crystal; symmetry; functional; result
GaIr2Li6; R-3m, rhombohedral; r²SCAN; "Ir 5d projected DOS at the Fermi level (states/eV per Ir atom) 0.51; Ga 4s projected DOS at the Fermi level (states/eV per Ga atom) 0.044; Ga 4p projected DOS at the Fermi level (states/eV per Ga atom) 0.70"
Pd7Pt2Bi2; Imm2; r²SCAN; "Pd 4d projected DOS at the Fermi level (states/eV per Pd atom) 0.57; Pt 5d projected DOS at the Fermi level (states/eV per Pt atom) 1.09; Bi 6s projected DOS at the Fermi level (states/eV per Bi atom) 0.16; Bi 6p projected DOS at the Fermi level (states/eV per Bi atom) 0.36"